Simulation summary

β-niobium oxynitride / r²SCAN / cell volume: 128.6 Å³ / number of formula units Z: 4
UAu2Si2 (No. 129) / PBEsol (remark: not the ground state) / cell volume: 182.3 Å³ / number of atoms in the cell: 10 / volume per atom: 18.23 Å³
Y3PoI7 (P3m1) / r²SCAN+rVV10 / cell volume (Z = 1): 451.1 Å³
Y2Fe17C3 (No. 166) / PET-OMat-S (machine-learned potential) / cell volume (hexagonal axes, Z = 3): 803.4 Å³